1. HfZr (P-6m2): PET-OMAD-S (machine-learned potential) unit cell volume (2 atoms) 44.14 Å³
2. rhombohedral AgLiTaNbO₆ (R3): SevenNet-l3i5+D3(BJ) (machine-learned potential) cell volume V (hexagonal axes) 368.9 Å³, number of atoms in the cell 30
3. trigonal In₄Sb₂Se₉ (P3̄c1): DFT-HSE06 cell volume (Z = 2) 804.3 Å³
4. trigonal InAl₂N₃ (P3m1): MACE-MPA-0 (machine-learned potential) conventional cell volume (6 atoms) 73.39 Å³
5. orthorhombic NaBaP₃O₉ (P2₁2₁2₁): DFT-r2SCAN unit cell volume 786.8 Å³, number of formula units Z 4
6. tetragonal Zn₂Fe₇O₁₂ (I4₁/amd): r²SCAN+U unit cell volume (Z = 4) 910.6 Å³
7. body-centered cubic thallium metal: DFT-PBEsol unit cell volume 57.11 Å³, number of atoms in the cell 2
8. tetragonal InLiSe (P4/mmm): DFT-PBEsol conventional cell volume 73.43 Å³, number of formula units Z 1
9. LaRu (Pm-3m): DFT-HSE06 volume of the unit cell (2 atoms) 44.54 Å³
10. NaHg6F12 (R-3): DFT-r2SCAN unit cell volume (hexagonal axes) 881.8 Å³, number of formula units Z 3
11. trigonal MgPbSe₂ (P3̄m1): DFT-r2SCAN volume of the conventional unit cell 100.3 Å³, number of atoms in the cell 4
12. monoclinic MgCd₃SeSTe₂ (Cm): TM unit cell volume 473.8 Å³, number of formula units Z 2
13. tetragonal Al₂CTe (I4̄2d): r²SCAN+rVV10 conventional cell volume (Z = 4) 296.8 Å³, volume per atom 18.55 Å³
14. orthorhombic Ti₂Pt₃ (Cmcm): DFT-PBEsol cell volume (Z = 4) 305.2 Å³
15. trigonal Sb₃Ga₃N₅As (P3m1): r²SCAN+D3(BJ) unit cell volume 209.3 Å³, number of formula units Z 1
16. monoclinic Sc₂Te₂Se (Cc): PET-OMat-S (machine-learned potential) unit cell volume 571.5 Å³, number of atoms in the cell 20, volume per atom 28.57 Å³